According to PET-OMAD-S (machine-learned potential), Li4Zn4AsP3 (P-43m, cubic) has an energy of formation of -0.5 eV per atom.
At the DFT (r2SCAN) level, TlPdSb2O8 (P-1, triclinic) shows an energy of formation of -1.1 eV per atom.
At the DFT (r2SCAN) level, InO(OH) (Pmn21) shows an energy of formation of -1.6 eV per atom.
According to DFT (r2SCAN), Pd5In4 (I4/mmm, tetragonal) has an energy of formation of -0.6 eV per atom.
According to DFT (r2SCAN), LaTi3SnSb3 (P3m1, trigonal) has an energy of formation of -0.6 eV per atom.
At the DFT (r2SCAN) level, LuTaOs2 (Fm-3m, cubic) (no spin) shows an energy of formation of -0.4 eV per atom.
At the DFT (LDA) level, a 2D sheet of PtNiSe2 (remark: doubtful: it includes the strain energy of another functional's geometry) shows an energy of formation of -0.1 eV per atom.
At the r2SCAN+U level, Li2CoF4 (Imma, orthorhombic) shows an energy of formation of -2.8 eV per atom.
At the DFT (r2SCAN) level, Mg2SnSiO6 (R3, rhombohedral) shows an energy of formation of -2.6 eV per atom.
According to optB86b-vdW, ordered PdSe0.5S1.5 (Cc, monoclinic) has an energy of formation of -0.3 eV per atom.
At the DFT (r2SCAN) level, Rh2CdSn (Fm-3m, cubic) shows an energy of formation of -0.4 eV per atom.
According to DFT (r2SCAN), Sr3TeO4Br2 (Amm2, orthorhombic) has an energy of formation of -2.5 eV per atom.
In experiments on ZrI3 (phase not stated), the formation enthalpy is -397.48 kJ/mol (298 K). According to r2SCAN+D4, ZrI3 (zirconium triiodide) (C2/c, monoclinic) has an energy of formation of -1.1 eV per atom.
At the DFT (r2SCAN) level, CaBeGe (P4/nmm, tetragonal) shows an energy of formation of -0.5 eV per atom.
According to DFT (r2SCAN), Hf2TaNbC4 (P4/mmm, tetragonal) has an energy of formation of -0.9 eV per atom.
According to DFT (r2SCAN), ScUO4 (P4/mmm, tetragonal) has an energy of formation of -3.6 eV per atom.
According to DFT (r2SCAN), Hf4Os3Ir (I4/mmm, tetragonal) has an energy of formation of -0.8 eV per atom.
According to DFT (r2SCAN), Cs2Li2ZrPo4 (C2/m, monoclinic) has an energy of formation of -1.0 eV per atom.
At the DFT (r2SCAN) level, Zn3AsI3 (Amm2) shows an energy of formation of -0.5 eV per atom.
At the PET-OMat-S (machine-learned potential) level, RhPd2Ni (Pmm2, orthorhombic) shows an energy of formation of 0.1 eV per atom.
At the optB86b-vdW level, Na5Bi4Te (Pmmm, orthorhombic) shows an energy of formation of -0.4 eV per atom.
According to r2SCAN+rVV10, ScAl3C3 (P63/mmc) has an energy of formation of -0.5 eV per atom.
At the r2SCAN+D4 level, P4O4S6 (P-421c, tetragonal) shows an energy of formation of -0.8 eV per atom.
At the DFT (r2SCAN) level, CaEuSi2N4 (I-4) shows an energy of formation of -1.4 eV per atom.
According to DFT (r2SCAN), Sc2ZnGe (Amm2, orthorhombic) has an energy of formation of -0.7 eV per atom.
According to DFT (r2SCAN), YMgPdSn (F-43m, cubic) has an energy of formation of -0.5 eV per atom.
According to r2SCAN+rVV10, Na6O2(O2) (P-1, triclinic) has an energy of formation of -1.3 eV per atom.
At the DFT (r2SCAN) level, Cd3Sc2Ge3O12 garnet shows an energy of formation of -2.2 eV per atom.
At the MACE-MPA-0 (machine-learned potential) level, K5Sr2As3 (I4/mmm, tetragonal) shows an energy of formation of -0.6 eV per atom.
According to HSE06+D3, Bi3Te4I (R3m, rhombohedral) has an energy of formation of -0.3 eV per atom.
According to DFT (r2SCAN), LiSi2N3 (P61) has an energy of formation of -1.3 eV per atom.
According to DFT (r2SCAN), PaB12 (Fm-3m, cubic) has an energy of formation of -0.3 eV per atom.